{"formula": "diamond cubic Si", "sg": "#227", "xc": "PBEsol, with HSE06's band energies", "valley factor for n-type carriers": 7.5}